First-principles data

formula  space group  method  remark  result
cubic BiRb3  -  revPBE+D3(BJ)  -  unit cell volume (16 atoms) 738.0 Å³
Zn2Ni3In  R-3m  DFT-r2SCAN  -  unit cell volume (hexagonal axes) 254.2 Å³; number of formula units Z 3
HfMo5Ge2  P-4m2  DFT-PBEsol  -  conventional cell volume (Z = 1) 122.8 Å³; volume per atom 15.35 Å³
BrClPb  P4/nmm  PET-OMAD-S (machine-learned potential)  -  unit cell volume (Z = 2) 171.6 Å³; volume per atom 28.61 Å³
PTiV  Pmmn  MACE-MPA-0 (machine-learned potential)  doubtful  cell volume (Z = 2) 79.04 Å³
La2PdSn2  C2/m  DFT-r2SCAN  -  cell volume V 555.0 Å³; number of formula units Z 4
B2Fe2Tb  I4/mmm  HSE12  -  unit cell volume (10 atoms) 124.2 Å³
AlOZr3  Cmcm  HSE12s  -  cell volume V 340.5 Å³; number of formula units Z 4
Ba2PtTe  Fm-3m  r2SCAN+rVV10  -  volume of the conventional unit cell (16 atoms) 519.8 Å³
MoP3TaW  Amm2  PET-OMat-S (machine-learned potential)  -  unit cell volume (Z = 2) 180.2 Å³; volume per atom 15.02 Å³
Hf3La4  I4/mmm  PET-OMAD-S (machine-learned potential)  -  unit-cell volume (Z = 2) 391.9 Å³
Na2TaNbO6  Imm2  DFT-PBEsol  -  cell volume 246.5 Å³; number of formula units Z 2
MnPdSi2Th  P42/mmc  DFT-r2SCAN  -  unit-cell volume (10 atoms) 177.2 Å³
Sr2YAgS4  P2/m  optB88-vdW  -  unit-cell volume (8 atoms) 195.0 Å³
AsNaZn  P63/mmc  DFT-HSE06  -  volume of the conventional unit cell 132.3 Å³; number of formula units Z 2; volume per atom 22.05 Å³
Ca3Pt2Ag  Cmmm  DFT-r2SCAN  -  unit cell volume (Z = 2) 264.1 Å³